- Cu2P2O7 (#2): r²SCAN+rVV10 enthalpy of formation -1.84 eV per atom
- Mo3Se2S2 (#12), on the lattice of Bi3Se2S2: PBEsol+DMFT largest local d moment surviving at long times in the paramagnet 3.958 Bohr magnetons, largest equal-time local magnetic moment of any d shell 4.070 Bohr magnetons
- LuZnPO (#166), on the lattice of LaZnPO: DFT (r2SCAN) (remark: doubtful) ε(0) 33.0
- Mg2GeS4 (#121): DFT (r2SCAN) Pugh ratio (K/G) 2.43, longitudinal speed of sound 4.78 km/s, transverse sound velocity 2.46 km/s, average elastic wave velocity vm 2.76 km/s, TD 284 K, amorphous limit of the lattice thermal conductivity 0.65 W/m·K
- ScZrCSe (#186): DFT (r2SCAN) density of electronic states at εF 0.45 per eV per atom
- BeSnPAs (#9), neutral vacant P site (VP), 32-atom cell, from the pure elements: DFT (r2SCAN) E_form 2.17 eV
- Ca2ScZrAs4 (#10): DFT (r2SCAN) shear modulus G 39.2 GPa, Young's modulus (Y) 99.4 GPa, Poisson's ratio σ 0.27, ρ 4.61 g cm⁻³, hydrostatic bulk modulus 71.7 GPa, universal anisotropic index 1.2
- Bi2Se3 (R-3c): r²SCAN+rVV10 average electron effective mass 0.25 m_e [experiment: Bi2Se3 (trigonal, R-3m): electron mass = 0.15 m_e (density-of-states)]
- AgAl4 (#166): DFT (r2SCAN) mean atomic volume 16.2 Å^3/atom
- Ba2AlSnS5 (#36): r²SCAN+rVV10 main component Vzz of the EFG tensor at Al -1.34 ×10²¹ V/m², Al quadrupolar asymmetry parameter ηQ 0.69, Al quadrupolar coupling constant CQ (absolute value) 4.76 MHz, highest Al NQR frequency 1.33 MHz, main component Vzz of the EFG tensor at Sn -7.31 ×10²¹ V/m², Sn quadrupolar asymmetry parameter ηQ 0.35
- Bi2In3O8 (C2/m): DFT (r2SCAN) mean atomic volume 14.6 Å^3/atom
- Y3VO6 (#148): r²SCAN+U ρ 5.05 g cm⁻³, E_compound − E_competing phases 22 meV atom⁻¹
- Zn2TeSe (R3m), interstitial Te, in the growth that favours it most: r²SCAN+rVV10 with HSE06 band edges defect formation energy of the +2 charge state for EF at the valence band edge 2.76 eV, defect formation energy of the +1 charge state for EF at the valence band edge 2.44 eV
- Sr8SnBi5 (#82): r²SCAN+rVV10 per-atom electron population of the occupied Sn(5s) states 1.8, occupied Sn 5s band center relative to the Fermi level -6.81 eV, per-atom electron population of the occupied Sn(5p) states 3.5, occupied Sn 5p band center relative to the Fermi level -1.29 eV, per-atom electron population of the occupied Bi(6s) states 1.8, occupied Bi 6s band center relative to the Fermi level -9.82 eV
- Y16Mg3Ir4Al (R3m): DFT (r2SCAN) net spin moment 0.08 μB/atom
- BiCuS2 (#156): DFT (r2SCAN) enthalpy of formation -0.34 eV per atom [experiment: BiCuS2 (Pnma): formation enthalpy = -138.2 kJ/mol (298 K, EMF)]
- Ca2YAl9 (#166), neutral vacant Al site (VAl) (site 3 of 3), 48-atom cell, from the pure elements: MS0 (remark: doubtful: it includes the strain energy of another functional's geometry) E_form 0.88 eV
- C30H38S12 (#2): r²SCAN+rVV10 shifted to the HSE06 gap refractive index (589 nm, 35° from c) 1.71, refractive index at 589 nm in a direction 34° from the b axis 2.10, principal refractive index at 589 nm (47° from a) 2.26
- NiPt3Au4 (#166): PBEsol+DMFT largest local d moment surviving at long times in the paramagnet 0.617 Bohr magnetons, largest equal-time local magnetic moment of any d shell 1.031 Bohr magnetons
- Bi4Po3S3 (R3m): r²SCAN+rVV10 E_hull 15 meV atom⁻¹, energy of cohesion 2.97 eV per atom, ρ 8.34 g cm⁻³, SOC-corrected formation energy -0.192 eV per atom
- Na2HgSnSe4 (#82): hybrid DFT (HSE06) calculated minimum direct energy gap 1.93 eV
- Ti7C6 (R-3), dilute Si solute: DFT (r2SCAN) ΔH_sol(Si) 1.92 eV, V(cell with one Si solute) − V(pristine cell) 11.1 Å3
- LaY4P5 (#71): DFT (r2SCAN) lattice constant a 4.070 Å, unit-cell edge length b 5.774 Å, length of lattice vector c 20.39 Å, ρ 4.502 g cm⁻³, average nearest-neighbour interatomic distance 2.851 Å, shortest interatomic distance 2.836 Å
- C6H11AuCl2S3 (P212121), +2% uniaxial strain along [001], other dimensions held: r²SCAN+D3(BJ) average electron effective mass 2.51 m_e